DFT results

MgCd₃Zr₄Zn₄ [I4mm]; PBEsol; unit cell volume 451.6 Å³; number of atoms in the cell 24; volume per atom 18.82 Å³
RbYSeTe [R3m]; rev-vdW-DF2; cell volume V (hexagonal axes) 399.2 Å³; number of formula units Z 3
galaxite (manganese aluminum oxide); r²SCAN; unit cell volume 550.5 Å³; number of atoms in the cell 56
Y2Sc2GaN5 [Immm]; HSE06; volume of the conventional unit cell (20 atoms) 247.7 Å³
Cs2Pd3S4 [Fmmm]; r²SCAN+rVV10; unit-cell volume 933.1 Å³; number of formula units Z 4
YH3 [Pmmn]; r²SCAN; volume of the conventional unit cell 70.74 Å³; number of atoms in the cell 8
FePdTi2 [P4/mmm]; MACE-MPA-0 (machine-learned potential); volume of the unit cell (Z = 1) 57.72 Å³; volume per atom 14.43 Å³
Ca₄SiBr₄ [P4̄3m]; LDA; cell volume V 296.7 Å³; number of formula units Z 1